Simulation summary

## Sn0.71Zn0.29O1.71 glass
r2SCAN with HSE06's shift results
remark: a learned potential made the glass
n (λ = 633 nm): 2.081